Calculated properties

r2SCAN run on MgVPt₂ (space group P4/mmm, No. 123) finished: DOS at the Fermi level (SOC included) = 0.44 per eV per atom, cohesive energy with SOC = 4.89 eV/atom